Simulation summary

crystal	symmetry	theory	result
NaMnAs	P4/nmm	PET-OMat-S (machine-learned potential)	unit-cell volume 111.7 Å³; number of formula units Z 2
scheelite-type BaWO4	-	SevenNet-0 (machine-learned potential)	cell volume V (24 atoms) 423.5 Å³; volume per atom 17.65 Å³
CoAsP	Pbca	r2SCAN	cell volume 336.2 Å³; number of formula units Z 8
Mo4S3	R-3m	LDA	conventional cell volume (hexagonal axes, 21 atoms) 316.6 Å³
Zn2STe	R3m	PBEsol	cell volume V (hexagonal axes, 12 atoms) 280.1 Å³
BaMnS3	P63/mmc	r²SCAN+rVV10	volume of the unit cell (Z = 2) 218.7 Å³
Hf2W	C2/m	PET-OMat-S (machine-learned potential)	cell volume 240.4 Å³; number of atoms in the cell 12
ScGa2	P6/mmm	SevenNet-0 (machine-learned potential)	volume of the conventional unit cell (Z = 1) 53.48 Å³; volume per atom 17.83 Å³
CaY2Au2AgIn3	Imm2	HSE06	volume of the conventional unit cell (36 atoms) 835.8 Å³; volume per atom 23.22 Å³
K5NiGe2O8	P-1	r²SCAN+U	unit-cell volume 589.8 Å³; number of atoms in the cell 32
TlAlPAs	I41md	PBEsol+D3	conventional cell volume 318.3 Å³; number of formula units Z 4
BiInSb2Te6	Imm2	HISS	cell volume V (Z = 2) 635.1 Å³